r2SCAN+rVV10 run on Mn3PS8 (R-3m, #166), absolute temperature 300 K finished: lattice thermal conductivity κL = 32 W m-1 K-1, isotopically pure lattice thermal conductivity = 32 W m-1 K-1, lattice thermal conductivity at a grain size of 100 nm = 17 W m-1 K-1, lattice thermal diffusivity = 16 mm²/s, isochoric heat capacity Cv = 1.96 MJ/(m³ K), Cv-weighted anharmonic phonon linewidth as % of frequency = 0.36
r2SCAN+U run on La2FeGaO6 (P21/c), at 300 K finished: lattice thermal conductivity κL = 4.8 W m-1 K-1, isotopically pure lattice thermal conductivity = 4.8 W m-1 K-1, lattice thermal conductivity at a grain size of 100 nm = 3.1 W m-1 K-1, lattice thermal diffusivity = 1.7 mm²/s, isochoric heat capacity Cv = 2.80 MJ/(m³ K), Cv-weighted anharmonic phonon linewidth as % of frequency = 3.1
r²SCAN run on α-boron suboxide, absolute temperature 600 K finished: κ_lat (a axis) = 84 W m-1 K-1, lattice thermal conductivity along [010] = 84 W m-1 K-1, lattice part of the thermal conductivity along c = 64 W m-1 K-1
r2SCAN+U run on marinite Li2Co(SO4)2, absolute temperature 600 K finished: lattice thermal conductivity κL = 1.7 W m-1 K-1, isotopically pure lattice thermal conductivity = 1.7 W m-1 K-1, lattice thermal conductivity at a grain size of 100 nm = 1.6 W m-1 K-1, lattice thermal diffusivity = 0.56 mm²/s, isochoric heat capacity Cv = 3.08 MJ/(m³ K), Cv-weighted anharmonic phonon linewidth as % of frequency = 6.3
r²SCAN run on SrMgGe2O6 (C2/c), at 600 K finished: lattice thermal conductivity κL = 2.8 W m-1 K-1, isotopically pure lattice thermal conductivity = 2.8 W m-1 K-1, lattice thermal conductivity at a grain size of 100 nm = 2.3 W m-1 K-1, lattice thermal diffusivity = 0.94 mm²/s, isochoric heat capacity Cv = 3.02 MJ/(m³ K), Cv-weighted anharmonic phonon linewidth as % of frequency = 3.7
r2SCAN+U run on bismuth manganite (C2/c, #15), absolute temperature 300 K finished: κ_lat (a axis) = 2.9 W m-1 K-1, lattice thermal conductivity along [010] = 2.3 W m-1 K-1, lattice part of the thermal conductivity along c = 2.4 W m-1 K-1
r²SCAN run on Ru7B3 (P63mc), at 600 K (remark: metallic, and in good metals electrons carry most of the heat; by r2SCAN, their part is 5.3 W/(m K) at 300 K; the lattice part leaves out scattering by electrons, so may be too high) finished: κ_lat (a axis) = 2.0 W m-1 K-1, lattice thermal conductivity along [010] = 2.0 W m-1 K-1, lattice part of the thermal conductivity along c = 2.4 W m-1 K-1
r²SCAN run on Tl2Ti(IO3)6 (R-3), at 300 K finished: κ_lat (a axis) = 1.0 W m-1 K-1, lattice thermal conductivity along [010] = 1.0 W m-1 K-1, lattice part of the thermal conductivity along c = 0.92 W m-1 K-1
r2SCAN+U run on MnO2 (P42/m), at 300 K finished: κ_lat (a axis) = 24 W m-1 K-1, lattice thermal conductivity along [010] = 24 W m-1 K-1, lattice part of the thermal conductivity along c = 94 W m-1 K-1 [expt.: MnO2 (phase not stated): thermal conductivity 7.234 W/(m K) (298 K); MnO2 (α, I4/m): thermal conductivity 0.65 W/(m K) (300 K, n-type, hydrothermally synthesized sample)]
r²SCAN run on MgIn2TiO6 (R3, #146), absolute temperature 300 K finished: lattice thermal conductivity κL = 8.3 W m-1 K-1, isotopically pure lattice thermal conductivity = 8.3 W m-1 K-1, lattice thermal conductivity at a grain size of 100 nm = 4.5 W m-1 K-1, lattice thermal diffusivity = 3.0 mm²/s, isochoric heat capacity Cv = 2.80 MJ/(m³ K), Cv-weighted anharmonic phonon linewidth as % of frequency = 2.1
r²SCAN run on CuScZrSe4 (Imma, #74), absolute temperature 600 K finished: lattice thermal conductivity κL = 1.9 W m-1 K-1, isotopically pure lattice thermal conductivity = 1.9 W m-1 K-1, lattice thermal conductivity at a grain size of 100 nm = 1.4 W m-1 K-1, lattice thermal diffusivity = 1.1 mm²/s, isochoric heat capacity Cv = 1.76 MJ/(m³ K), Cv-weighted anharmonic phonon linewidth as % of frequency = 5.4
r²SCAN run on LaBiO2Se (P21/m, #11), absolute temperature 300 K finished: lattice thermal conductivity κL = 3.0 W m-1 K-1, isotopically pure lattice thermal conductivity = 3.0 W m-1 K-1, lattice thermal conductivity at a grain size of 100 nm = 2.3 W m-1 K-1, lattice thermal diffusivity = 1.7 mm²/s, isochoric heat capacity Cv = 1.75 MJ/(m³ K), Cv-weighted anharmonic phonon linewidth as % of frequency = 3.2
r2SCAN+rVV10 run on Mg2ZnTe3 (Cc, #9), absolute temperature 300 K finished: κ_lat (a axis) = 10 W m-1 K-1, lattice thermal conductivity along [010] = 9.3 W m-1 K-1, lattice part of the thermal conductivity along c = 10 W m-1 K-1
r2SCAN+rVV10 run on CsRbAuSb (P21/m, #11), absolute temperature 300 K finished: lattice thermal conductivity κL = 0.45 W m-1 K-1, isotopically pure lattice thermal conductivity = 0.45 W m-1 K-1, lattice thermal conductivity at a grain size of 100 nm = 0.38 W m-1 K-1, lattice thermal diffusivity = 0.42 mm²/s, isochoric heat capacity Cv = 1.06 MJ/(m³ K), Cv-weighted anharmonic phonon linewidth as % of frequency = 4.9
r²SCAN run on MnRh2Te2Se2 (C2/m, #12), absolute temperature 600 K (remark: metallic, and in good metals electrons carry most of the heat; the lattice part leaves out scattering by electrons, so may be too high) finished: κ_lat (a axis) = 1.1 W m-1 K-1, lattice thermal conductivity along [010] = 2.3 W m-1 K-1, lattice part of the thermal conductivity along c = 1.8 W m-1 K-1
r2SCAN+U run on MgNi2O3 (P-3m1), at 600 K finished: lattice thermal conductivity κL = 10 W m-1 K-1, isotopically pure lattice thermal conductivity = 10 W m-1 K-1, lattice thermal conductivity at a grain size of 100 nm = 7.4 W m-1 K-1, lattice thermal diffusivity = 2.4 mm²/s, isochoric heat capacity Cv = 4.22 MJ/(m³ K), Cv-weighted anharmonic phonon linewidth as % of frequency = 2.9
r2SCAN+rVV10 run on aluminum thiophosphate (P-42c, #112), absolute temperature 600 K finished: κ_lat (a axis) = 3.2 W m-1 K-1, lattice thermal conductivity along [010] = 3.2 W m-1 K-1
r²SCAN run on MgHfWO6 (P42nm), at 300 K finished: lattice thermal conductivity κL = 6.1 W m-1 K-1, isotopically pure lattice thermal conductivity = 6.1 W m-1 K-1, lattice thermal conductivity at a grain size of 100 nm = 4.0 W m-1 K-1, lattice thermal diffusivity = 2.3 mm²/s, isochoric heat capacity Cv = 2.69 MJ/(m³ K), Cv-weighted anharmonic phonon linewidth as % of frequency = 2.6
r²SCAN run on Zr2Ni2AlBi (I-42d, #122), absolute temperature 300 K finished: lattice thermal conductivity κL = 8.8 W m-1 K-1, isotopically pure lattice thermal conductivity = 8.9 W m-1 K-1, lattice thermal conductivity at a grain size of 100 nm = 4.9 W m-1 K-1, lattice thermal diffusivity = 4.3 mm²/s, isochoric heat capacity Cv = 2.04 MJ/(m³ K), Cv-weighted anharmonic phonon linewidth as % of frequency = 0.62
r2SCAN+rVV10 run on AgInGeSe4 (I-4, #82), absolute temperature 300 K finished: κ_lat (a axis) = 1.5 W m-1 K-1, lattice thermal conductivity along [010] = 1.5 W m-1 K-1, lattice part of the thermal conductivity along c = 1.9 W m-1 K-1
r2SCAN+U run on Mg2MnAsO6 (P1, #1), absolute temperature 600 K finished: lattice thermal conductivity κL = 6.0 W m-1 K-1, isotopically pure lattice thermal conductivity = 6.0 W m-1 K-1, lattice thermal conductivity at a grain size of 100 nm = 4.8 W m-1 K-1, lattice thermal diffusivity = 1.6 mm²/s, isochoric heat capacity Cv = 3.86 MJ/(m³ K), Cv-weighted anharmonic phonon linewidth as % of frequency = 3.0
r²SCAN run on Ba3Cu2O5 (Immm, #71), absolute temperature 300 K finished: lattice thermal conductivity κL = 4.6 W m-1 K-1, isotopically pure lattice thermal conductivity = 4.6 W m-1 K-1, lattice thermal conductivity at a grain size of 100 nm = 3.0 W m-1 K-1, lattice thermal diffusivity = 2.0 mm²/s, isochoric heat capacity Cv = 2.26 MJ/(m³ K), Cv-weighted anharmonic phonon linewidth as % of frequency = 3.6
r2SCAN+rVV10 run on salesite basic copper iodate, absolute temperature 300 K finished: κ_lat (a axis) = 2.9 W m-1 K-1, lattice thermal conductivity along [010] = 5.0 W m-1 K-1, lattice part of the thermal conductivity along c = 2.0 W m-1 K-1
r2SCAN+rVV10 run on MoSeS (P-6m2), at 600 K finished: κ_lat (a axis) = 34 W m-1 K-1, lattice thermal conductivity along [010] = 34 W m-1 K-1, lattice part of the thermal conductivity along c = 0.80 W m-1 K-1